Computed values

With r²SCAN+rVV10, we obtain for monoclinic Ni₄K₂GeP₃ [Pm] a unit cell volume of 190.4 Å³ and a number of atoms in the cell of 10.

Calculations on InGaP2 [P3m1] with PET-OMat-S+D3(BJ) (machine-learned potential) yield a unit cell volume of 91.41 Å³ and a number of formula units Z of 1.

With OFR2, we obtain for Ti3TaAl2N2 [P3m1] a unit-cell volume of 105.1 Å³, a number of formula units Z of 1 and a volume per atom of 13.13 Å³.

With PET-OMAD-S+D3(BJ) (machine-learned potential), we obtain for AgO [I41/a] a unit cell volume of 405.0 Å³ and a number of atoms in the cell of 32.

With LAK, we obtain for tetragonal AlMoNbTa [P4mm] a unit-cell volume (4 atoms) of 69.66 Å³.

With DFT-r2SCAN, we obtain for monoclinic NpCa₃Na₂S₆ [C2/m] a unit cell volume of 548.2 Å³ and a number of atoms in the cell of 24.

With DFT-r2SCAN, we obtain for orthorhombic CoZrP [Pnma] a cell volume (Z = 4) of 165.5 Å³.

Calculations on monoclinic AlScGaInO₆ [Cm] with SevenNet-0 (machine-learned potential) yield a unit cell volume of 241.7 Å³ and a number of formula units Z of 2.